Calculated properties

Task: estimate the HSE06 with independent particles result for Os2CoP6 [P-1] (wavelength: 248).
Answer: absorption coefficient at 248 nm on HSE06's bands 126.91 per μm and electronic permittivity by independent particles on HSE06's bands 14.48